{"formula": "LaMn2", "sg": "No. 227", "xc": "r2SCAN+rVV10", "remark": "not the ground state", "cell volume V [Å³]": 501.7, "number of formula units Z": 8}
{"formula": "rock-salt SnTe", "sg": "Fm-3m", "xc": "r2SCAN+SOC", "cell volume V (8 atoms) [Å³]": 258.3}
{"formula": "zinc-blende SiSn", "xc": "optB88-vdW", "cell volume V [Å³]": 226.5, "number of formula units Z": 4}
{"formula": "Mo2Co", "sg": "No. 140", "xc": "HSE06", "cell volume V (12 atoms) [Å³]": 163.3}